DFT results

compound	symmetry	case	theory	remark	result
ThOSe	P4/nmm, No. 129	point defect H_{i}	r2SCAN with HSE06 band edges	-	E_ZPL (hole capture, initial charge -1) 0.95 eV; dFC (hole capture, initial charge state -1) 0.59 eV; mean energy of the phonons coupled to hole capture by a centre of charge -1 47 meV; Huang–Rhys factor S (lower bound, hole capture, q = -1) 12.5; classical barrier for nonradiative hole capture in charge state -1 0.05 eV
dolomite (CaMg(CO3)2)	-	point defect Co_{Mg}	r2SCAN with HSE06 band edges	-	E_ZPL (hole capture, initial charge -1) 5.34 eV
Ca3(PO4)2	R-3m, No. 166	point defect O_{i}	r2SCAN with HSE06 band edges	further charges may be stable	ZPL energy for electron capture by the 0 charge state 4.11 eV; relaxation energy for electron capture in charge state 0 4.00 eV
Ga2TeS4	I4/m, No. 87	point defect V_{S}	r2SCAN+rVV10 with HSE06 band edges	-	ZPL energy for electron capture by the 0 charge state 1.72 eV; relaxation energy for electron capture in charge state 0 1.31 eV; mean phonon energy of the q → q − 1 electron-capture transition with q = 0 23 meV; lower-bound Huang-Rhys factor for capture of an electron by the defect with charge 0 57.9; classical electron capture barrier for charge state 0 0.03 eV